DFT results

Within r2SCAN+rVV10 shifted to the HSE06 gap, Ag$_{2}$BeSiTe$_{4}$ in I-4, #82 is found to have a real part of the refractive index at 589 nm with the electric field perpendicular to c of 3.56 and a refractive index n in the crystallographic c direction at λ = 589 nm of 3.53.
Within r2SCAN+rVV10, monoclinic ordered ScOI<sub>0.5</sub>Br<sub>0.5</sub> in C2/m is found to have an effective mass of electrons of 2.00 m0.
Within rMS-RPBEl, trigonal lithium lutetium scandium telluride (Li<sub>3</sub>LuSc<sub>2</sub>Te<sub>6</sub>) in P-31m is found to have a formation enthalpy of -1.26 eV/atom.
C12H8AgN5Se3 in C2 was studied in PBEsol+D3(BJ), where its calculated bandgap energy equals 0.49 eV.
tetragonal Ca<sub>2</sub>ZnIn<sub>5</sub> intermetallic in I4/mmm was studied in DFT-r2SCAN, where its Im ε<sub>inter</sub> at ħω = 0.5 eV equals 100, its Im ε<sub>inter</sub> at ħω = 0.75 eV equals 62, its Im ε<sub>inter</sub> at ħω = 1 eV equals 65, its Im ε<sub>inter</sub> at ħω = 1.25 eV equals 52, its Im ε<sub>inter</sub> at ħω = 1.5 eV equals 34 and its Im ε<sub>inter</sub> at ħω = 2 eV equals 14.
Within DFT-r2SCAN, tetragonal MgRh<sub>2</sub>Ga intermetallic in P4/mmm is found to have a mean imaginary part of the interband dielectric function from 800 to 2500 nm of 15.
Within r2SCAN+D3(BJ)-ATM, tetragonal lithium mercury bromide (Li<sub>2</sub>HgBr<sub>4</sub>) in P-42m is found to have a formation enthalpy of -1.37 eV/atom.
Within r2SCAN+rVV10 shifted to the HSE06 gap, orthorhombic rubidium gold niobium sulfide (Rb<sub>2</sub>AuNbS<sub>4</sub>) in Fddd is found to have a calculated optical absorption onset relative to E<sub>g</sub> of 0.22 eV, a direct optical absorption onset E<sub>onset</sub> at 10 μm⁻¹ of 3.07 eV, a linear absorption coefficient (direct transitions, 589 nm) of 0.00 per μm and a photovoltaic efficiency limit of a 0.5 μm film from direct optical transitions of 10.0 %.
Within HSE06+D3(BJ), monoclinic strontium tin iodide (Sr<sub>2</sub>SnI<sub>6</sub>) in C2/m ((001) in-plane biaxial strain of +3%, no out-of-plane cell relaxation) is found to have a frequency of the lowest Γ-point optical mode (negative values denote imaginary frequencies) of 17.23 1/cm.
CaPdSeO6 in P312 was studied in r2SCAN + spin-orbit coupling, where its valence-band spin-splitting energy equals 71 meV and its conduction-band spin splitting equals 18 meV.
P63/mcm Zr5Ge3(10-10) on P4/nmm SnO(001) was studied in r2SCAN+rVV10 (remark: this method failed a lab check: work of separation), where its work of separation W<sub>sep</sub> equals 1.41 J/m^2.
Within DFT-r2SCAN, cubic titanium rhodium arsenide (TiRhAs) in F-43m (T = 600 K) is found to have a median mean free path (MFP) of heat-conducting phonons of 32 nm, a median v<sub>g</sub> (heat carriers) of 2.7 km s⁻¹ and a median relaxation time τ of the heat carriers of 9.7 ps.
monoclinic LiNa<sub>2</sub>BO<sub>3</sub> in C2 was studied in DFT-r2SCAN, where its E<sub>hull</sub> equals 30 meV atom⁻¹, its E<sub>coh</sub> equals 4.85 eV/atom and its ρ<sub>calc</sub> equals 2.50 g cm⁻³.
P63/mmc Nb2AlC(0001) on P-3c1 Mg4Ta2O9(0001) was studied in r2SCAN+rVV10 (remark: this method failed a lab check: work of separation), where its work of separation W<sub>sep</sub> equals 2.55 J/m^2.
Within DFT-r2SCAN, ZrMnNiAl5 in I4mm is found to have a volume-normalized absorption cross section of a small nanosphere in water (400–700 nm) of 12 μm²/μm³ and a volume-normalized absorption cross section of a small nanosphere in water (700–1350 nm) of 4.3 μm²/μm³.
Within r2SCAN+U, orthorhombic iron borate in Pnma (T = 300 K) is found to have a phonon frequency at 50% of cumulative κ<sub>lat</sub> (grain size 100 nm) of 127 1/cm and a phonon frequency at 90% of cumulative κ<sub>lat</sub> (grain size 100 nm) of 264 1/cm.
Within DD-r2SCANH, monoclinic tetraphosphorus hexasulfide in P2<sub>1</sub>/m is found to have a calculated bandgap energy of 3.50 eV.
Within r2SCAN+rVV10, tetragonal La<sub>8</sub>SiSb<sub>5</sub> in I-4 is found to have a single-crystal elastic constant C16 of 1.1 GPa.
orthorhombic sodium tetrachloroferrate in P2<sub>1</sub>2<sub>1</sub>2<sub>1</sub> was studied in DFT-HSE06, where its size of the largest magnetic moment inside any iron atomic sphere equals 3.94 μB and its size of the largest magnetic moment inside any chlorine atomic sphere equals 0.15 μB.
Ti12AlSn3 in Pmmm was studied in DFT-r2SCAN, where its saturation magnetization equals 0.49 T and its spin polarization of the density of states at the Fermi level equals 18 %.
Within DFT-HSE06, the (001) surface of Ba2Al6O11 in Pnnm (ending in 2 O (out of AlO4) over 2 Al, from the bulk band edges) is found to have a valence band maximum below the vacuum level of 7.21 eV.
Within DFT-r2SCAN, monoclinic zirconium telluride (Zr<sub>2</sub>Te) in C2/m is found to have an average volume per atom of 23.4 Å3/atom.
Within HSE06 + spin-orbit coupling, negative charge carriers (e⁻) in tetragonal copper cadmium gallium selenide (CuCd<sub>2</sub>GaSe<sub>4</sub>) in I-42m is found to have a Seebeck coefficient (1e+18 cm⁻³ doping, 300 K) of -220 μV K⁻¹ and a Seebeck coefficient (1e+19 cm⁻³ doping, 300 K) of -75 μV K⁻¹.
Electrons in K2S5 in P212121 was studied in r2SCAN + spin-orbit coupling, where its largest ratio of power factor to scattering time at 300 K equals 8.0 ×10¹⁰ W/(m K² s), its largest ratio of power factor to scattering time at 600 K equals 14 ×10¹⁰ W/(m K² s) and its largest ratio of power factor to scattering time at 900 K equals 17 ×10¹⁰ W/(m K² s).